Within r²SCAN, Lu₂ZnSe₄ (P6₃mc, #186) is found to have a magnetic moment of 0.00 μB/formula unit. TaNi₄P₂ (P4₂/mnm, #136) was studied in GGA-PBE, where its total magnetic moment equals 0.00 μB/formula unit. Within GGA-PBE, MnFe₂Ge (R-3m, #166) (remark: doubtful) is found to have a magnetic moment of 0.00 μB/formula unit. Within r²SCAN, RbHgCl₃ (Pm-3m, #221) is found to have a net magnetic moment of 0.00 μB/formula unit. Within GGA-PBEsol, Sr2RuPbO6 (P4/mmm) (remark: another spin order may be lower) is found to have a total spin moment of 2.44 μB/formula unit. Eu₃P₂S₈ (R-3c, #167) was studied in r²SCAN+rVV10, where its total magnetic moment per formula unit equals 21.00 Bohr magnetons. PdGeF₈ (Imm2, #44) was studied in GGA-PBE, where its magnetic moment equals 0.00 μB per formula unit. Within GGA-PBEsol, Fe2Co3Ni3 (P-4m2) (remark: another spin order may be lower) is found to have a net magnetic moment of 11.88 μB/formula unit. TiGeSi₂C₂Sn₂ (P3m1, #156) was studied in HSE (remark: another spin order may be lower), where its net magnetic moment equals 2.4 μB per formula unit. Ba₃CuScZrO₇ (P4/nmm, #129) was studied in r²SCAN, where its magnetic moment equals 0.00 μB per formula unit. Within GGA-PBEsol, Y₅NiBi₂ (Pnma, #62) is found to have a magnetic moment per formula unit of 0.00 μB. CaNiZnF₆ (P-31c, #163) was studied in r²SCAN (remark: another spin order may be lower), where its magnetic moment equals 2.00 μB/formula unit. Within GGA-PBEsol, RhNi7 (Fm-3m) is found to have a net magnetic moment of 5.26 μB per formula unit. Within GGA-PBEsol, FeIrNi₆ (P4/mmm, #123) (remark: another spin order may be lower) is found to have a total magnetic moment of 7.06 μB per formula unit. Within PBE0, chalcopyrite MnGeAs₂ (remark: in its own antiferromagnetic order) is found to have a total spin moment of 0.00 μB/formula unit. Rb2RhNp3O12 (P-1) was studied in r²SCAN, where its net magnetic moment equals 0.00 μB/formula unit. Within r²SCAN, Ca₂ScPt₇P₃ (I-4m2, #119) is found to have a total magnetic moment of 0.00 μB per formula unit. NaAu₂TaSe₄ (P-42m, #111) was studied in r²SCAN, where its magnetic moment equals 0.00 μB per formula unit. Within r²SCAN, Ag₃Hg₂In (P-3m1, #164) is found to have a total magnetic moment per formula unit of 0.00 Bohr magnetons. KInSe₂ (I-42d, #122) was studied in r²SCAN+rVV10, where its magnetic moment per formula unit equals 0.00 μB. BaCuOsO₅ (C2/c, #15) was studied in r²SCAN+U, where its magnetic moment per formula unit equals 0.00 μB. Within r²SCAN, Sc₂MgFe (P4/mmm, #123) is found to have a net moment per formula unit of 0.95 μB. Within r²SCAN, La₅Mg₂Al (I4/mmm, #139) is found to have a total magnetic moment per formula unit of 0.00 Bohr magnetons. Within GGA-PBE, CsRbAu₂ (P-62m, #189) is found to have a net moment per formula unit of 0.00 μB.